DFT results

When a Cu2ZnO4(001) slab [I41/amd] is calculated with r2SCAN meta-GGA, the energy change upon H2O adsorption on a metal or metalloid ion is -0.40 eV, the energy change upon NH3 adsorption on a metal or metalloid ion is -0.59 eV and the ΔΔE_ads(H2O − NH3) at a metal/metalloid ion site is 0.19 eV.
We ran r2SCAN+U on a Ti4O5(130) slab [I4/m] and found that its energy change upon H2O adsorption on a metal or metalloid ion is -0.76 eV, its energy change upon NH3 adsorption on a metal or metalloid ion is -0.87 eV and its ΔΔE_ads(H2O − NH3) at a metal/metalloid ion site is 0.11 eV.